We ran LDA on H4GeNI3 (R3) (remark: doubtful: it relaxed to a cell whose proportions differ from the given one's by over 8%) and found that its unit-cell volume (hexagonal axes, Z = 3) is 570.5 Å³.